Calculated properties

## lanthanum copper tungsten oxide (LaCuW2O8) in P-1, triclinic
DFT-r2SCAN results
r²SCAN fraction of the positive part of CTE(300 K) compensated by modes with γi < 0: 4 %
r2SCAN full-QHA average linear CTE at room temperature: 5.3 ppm/K